Q: What does r2SCAN give for a-Ni25P25W50 (remark: a learned potential made the glass; this method failed its lab check)?
A: The κe + κph at 300 K is 4.51 W/mK, the thermal conductivity (electronic, 300 K) is 4.02 W/mK and the lattice component of the thermal conductivity at 300 K is 0.48 W/mK.

Q: What does r2SCAN give for a-Ti57Cu33B10 (remark: a learned potential made the glass; this method failed its lab check)?
A: The κe + κph at 300 K is 4.53 W/mK, the thermal conductivity (electronic, 300 K) is 3.74 W/mK and the lattice component of the thermal conductivity at 300 K is 0.79 W/mK.

Q: What does r2SCAN give for amorphous Mo58N33Ti9 (remark: a learned potential made the glass; some cells are partly ordered; this method failed its lab check)?
A: The κe + κph at 300 K is 4.60 W/mK, the thermal conductivity (electronic, 300 K) is 3.91 W/mK and the lattice component of the thermal conductivity at 300 K is 0.69 W/mK.

Task: estimate the r2SCAN result for a-Ni56Ta28P16 (remark: a learned potential made the glass; this method failed its lab check).
Answer: κe + κph at 300 K 4.29 W/mK, thermal conductivity (electronic, 300 K) 3.75 W/mK and lattice component of the thermal conductivity at 300 K 0.54 W/mK

Q: What does r2SCAN give for amorphous Ti55La27Nb18 (remark: a learned potential made the glass; the alloy has partly unmixed; this method failed its lab check)?
A: The κe + κph at 300 K is 5.23 W/mK, the thermal conductivity (electronic, 300 K) is 4.83 W/mK and the lattice component of the thermal conductivity at 300 K is 0.40 W/mK.